Within HSE06 + SOC, electrons in Al2CS (P-4m2) is found to have a Seebeck coefficient at 600 K (doping 1e+18 per cm³) of -414 μV/K, a Seebeck coefficient at 600 K (doping 1e+19 per cm³) of -223 μV/K and a Seebeck coefficient at 600 K (doping 1e+20 per cm³) of -75 μV/K.